DFT results

Q: What does DFT (r2SCAN) give for BaSrZrPdO6 (F-43m) (remark: doubtful: the cell and its end members may not have kept one structure)?
A: The mixing energy relative to Ba2ZrPdO6 and Sr2ZrPdO6 in the Fm-3m structure is 5.081 meV atom⁻¹.